Calculated properties

When ScCr₂Pd₉ (P4/mmm, #123) is calculated with r2SCAN, the unit cell volume (12 atoms) is 181.1 Å³ and the volume per atom is 15.09 Å³.
When Ti₅W (P6/mmm, #191) is calculated with PBEsol, the unit-cell volume (Z = 1) is 96.63 Å³ and the volume per atom is 16.10 Å³.
We ran r2SCAN+rVV10 on La₆IrPt₂Br₃ (C2/m, #12) and found that its volume of the unit cell (Z = 2) is 722.2 Å³.
We ran r2SCAN on Mg₂ZnAs₂ (P3m1, #156) and found that its volume of the conventional unit cell (5 atoms) is 100.2 Å³.
When Sn₂CuTe₂F₂ (P4̄m2, #115) is calculated with HSE06, the unit cell volume (Z = 1) is 152.3 Å³ and the volume per atom is 21.76 Å³.
We ran r2SCAN+rVV10 on CsSc(SO₄)₂ (P3̄m1, #164) and found that its unit cell volume is 199.8 Å³ and its number of formula units Z is 1.
When Ba₂Mg₂Al₅Ga (C222, #21) is calculated with HSE06, the unit-cell volume (20 atoms) is 497.7 Å³ and the volume per atom is 24.88 Å³.
When Sr₃Ca₂Sb₃ (P6₃/mcm, #193) is calculated with r2SCAN+rVV10, the volume of the unit cell (16 atoms) is 538.1 Å³.
When Mn₂PdAu₅ (Pbam, #55) is calculated with r2SCAN, the volume of the conventional unit cell is 266.1 Å³ and the number of formula units Z is 2.
When K2InBr5 (C2) is calculated with PBEsol, the unit cell volume (16 atoms) is 625.3 Å³ and the volume per atom is 39.08 Å³.
We ran PBE on RuZnB₄ (Pmm2, #25) and found that its volume of the conventional unit cell is 55.22 Å³ and its number of atoms in the cell is 6.
We ran HSE06 on Y₂SeH₄ (R3̄m, #166) and found that its unit cell volume (hexagonal axes) is 260.8 Å³ and its number of formula units Z is 3.
When LiCu₆Ge (P6̄m2, #187) is calculated with PBEsol, the conventional cell volume is 94.11 Å³ and the number of atoms in the cell is 8.
We ran rev-vdW-DF2 on CsSbO₃ (P3̄1c, #163) and found that its conventional cell volume is 380.4 Å³ and its number of formula units Z is 4.
When Mg₅VO₆ (C2/m, #12) is calculated with r2SCAN+U, the conventional cell volume (24 atoms) is 227.0 Å³ and the volume per atom is 9.460 Å³.
When IrTeBr (C2/m, #12) is calculated with r2SCAN+rVV10, the volume of the conventional unit cell (Z = 4) is 311.3 Å³.
We ran r2SCAN on CuNiSn4 (R-3m) and found that its unit-cell volume (hexagonal axes) is 378.8 Å³, its number of formula units Z is 3 and its volume per atom is 21.04 Å³.
We ran rev-vdW-DF2 on ZrSBr (Pmmn, #59) and found that its volume of the unit cell (6 atoms) is 144.4 Å³ and its volume per atom is 24.06 Å³.
We ran SevenNet-l3i5+D3(BJ) (machine-learned potential) on InGa₃As₄ (Cm, #8) and found that its volume of the unit cell is 388.8 Å³ and its number of formula units Z is 2.
When NaBiO2 (C2/c) is calculated with LDA, the unit cell volume is 229.6 Å³, the number of atoms in the cell is 16 and the volume per atom is 14.35 Å³.
When Ca3Au6Si5Ge (Fmm2) is calculated with PBEsol, the volume of the conventional unit cell is 1136 Å³ and the number of formula units Z is 4.
When Ta₄Nb₅ (P3̄m1, #164) is calculated with PBEsol, the unit cell volume is 158.1 Å³ and the number of formula units Z is 1.
When CuHgTe₂ (I4̄2d, #122) is calculated with HSE06+D3, the cell volume is 447.2 Å³ and the number of formula units Z is 4.
We ran PET-OMat-S (machine-learned potential) on zinc-blende SiGe (F-43m) and found that its cell volume is 175.6 Å³ and its number of formula units Z is 4.
When YAgTe₂ (Pmm2, #25) is calculated with r2SCAN, the unit-cell volume (4 atoms) is 116.4 Å³.
We ran r2SCAN on Co₅ZnAl₄ (C2/m, #12) and found that its unit-cell volume is 225.4 Å³ and its number of atoms in the cell is 20.
When CoNiAl₂ (P4/mmm, #123) is calculated with SevenNet-l3i5 (machine-learned potential), the cell volume V (Z = 1) is 47.64 Å³ and the volume per atom is 11.91 Å³.
We ran HSE06 on RbInI4O12 (C2) and found that its cell volume is 654.0 Å³ and its number of formula units Z is 2.
When FeOCl (iron oxychloride) (Pmmn, #59) is calculated with PBEsol, the cell volume V is 98.40 Å³, the number of atoms in the cell is 6 and the volume per atom is 16.40 Å³.
We ran r2SCAN on AlGa₃S₆ (P1, #1) and found that its unit cell volume is 219.7 Å³ and its number of atoms in the cell is 10.
When TiWN (P4/nmm, #129) is calculated with HSE03, the unit-cell volume (Z = 2) is 70.85 Å³.
When HfRhP (Pnma, #62) is calculated with SevenNet-0 (machine-learned potential), the unit-cell volume (Z = 4) is 183.3 Å³.